Tl₂TeI₄Cl₂ (space group C2/m, #12) by r²SCAN+rVV10 => occupation n_5p per I atom 5.2, VBM-referenced center of mass of the occupied I 5p partial DOS -1.42 eV, occupation n_3p per Cl atom 5.4, VBM-referenced center of mass of the occupied Cl 3p partial DOS -2.47 eV
TiLuCaO₄F (space group Pnma, #62) by DFT-HSE06 => calculated E_gap 5.23 eV
amorphous Al0.6Zr0.4O1.7 on GaN by r²SCAN with hybrid band edges (remark: a learned potential made the glass) => hole barrier height 1.24 eV
AlCdSbSe (space group R3m, #160), temperature: 600, bands: hse06, carriers: holes, doping: 19 by strained cells' stresses (r²SCAN+rVV10) => longitudinal elastic modulus (AMSET input) 86 GPa
NaInS2 (space group R3m) by HSE06+BSE => binding energy E_bind of the lowest momentum-direct exciton 0.298 eV, refractive index at 589 nm including excitonic effects 2.623
Fe₂Ba₄S₄I₅ (space group I4/m, #87) by r²SCAN+SOC => m_orb(Fe) for M ∥ [−0.92 1 0.08] 0.044 μ_B, m_orb(Fe) for M ∥ [1 0.92 0.08] 0.029 μ_B
AgHBr3 (space group P-1) by r²SCAN+rVV10 shifted to the HSE06 gap => calculated absorption threshold measured from the band-gap energy 0.04 eV, lowest photon energy with direct absorption coefficient α_dir ≥ 10 μm⁻¹ 2.77 eV, direct optical absorption coefficient α at λ = 589 nm 0.00 per μm, ideal solar cell efficiency η (thickness L = 0.5 μm, direct absorption) 14.8 %
Sc₁.₂₅Y₀.₇₅O₃ (space group Ia3̄, #206), randomly mixed alloy by DFT-HSE06 => calculated SOC-corrected band gap 5.78 eV, calculated smallest direct band-gap energy Eg,dir 5.81 eV
Cr₃GaZn₂Te₈ (space group R3̄m, #166) by r²SCAN+rVV10 => root-mean-square displacement of Zn along one axis at 298 K 0.109 Å, root-mean-square displacement of Ga along one axis at 298 K 0.122 Å, root-mean-square displacement of Cr along one axis at 298 K 0.089 Å, root-mean-square displacement of Te along one axis at 298 K 0.092 Å
Ga₂ZnAs₂ (space group R3m, #160) by r²SCAN+rVV10 => mass density 5.44 g/cm³, formation energy ΔEcp relative to the most competing phases 67 meV atom⁻¹, cohesive energy of the solid 3.06 eV/atom, Fermi-level density of states 0.12 per eV per atom
Ba2GdRuO6 (space group Fm-3m) by DFT-r2SCAN => electric field gradient (EFG) Vzz at barium nuclei 0.177 ×10²¹ V/m², Ba quadrupolar asymmetry parameter ηQ 0.00, Ba quadrupolar coupling constant CQ (absolute value) 1.01 MHz, maximum barium nuclear quadrupole resonance (NQR) frequency 0.506 MHz, electric field gradient (EFG) Vzz at gadolinium nuclei -0.187 ×10²¹ V/m², Gd quadrupolar asymmetry parameter ηQ 0.00
Al₅Sr₄ (space group P6₃/mmc, #194) by DFT-r2SCAN => heat of formation -0.28 eV/atom
InBiSeS₂ (space group P2₁/m, #11), positive charge carriers (holes) by HSE06+SOC => max. power factor/τ (T = 300 K) 29 ×10¹⁰ W/(m K² s), max. power factor/τ (T = 600 K) 46 ×10¹⁰ W/(m K² s), max. power factor/τ (T = 900 K) 60 ×10¹⁰ W/(m K² s)
anti-Ruddlesden–Popper Bi₂Ca₄O, C incorporated on the Bi sublattice (C_Bi), at the allowed chemical potentials that minimize its formation energy by r²SCAN+rVV10 with HSE06 band edges => defect formation energy of the 0 charge state for EF at the valence band edge 3.00 eV, defect formation energy of the -1 charge state for EF at the valence band edge 3.01 eV
SnHfPb₂O₆ (space group Imm2, #44), with the lattice vectors of Pb₂HfTiO₆ by DFT-r2SCAN => average nearest-neighbor distance 2.086 Å, average of the 6 shortest interatomic distances from the Sn site 2.049 Å
Sn₄CuIr₂ (space group R3̄m, #166) by DFT-r2SCAN => iridium 5d density of states at the Fermi energy per eV per iridium atom 0.41, copper 3d density of states at the Fermi energy per eV per copper atom 0.12, tin 5s density of states at the Fermi energy per eV per tin atom 0.059, tin 5p density of states at the Fermi energy per eV per tin atom 0.32